First-principles data

MnHfGe (P4/nmm, #129) by r2SCAN → volume 17 Å^3/atom